Calculated properties

LaMgSiH in P4/nmm, #129 by r²SCAN -> electronic DOS at the Fermi energy 0.029 per eV per atom
Ti4ZnC2As in P-6m2 by r²SCAN -> electronic DOS at the Fermi energy 0.71 per eV per atom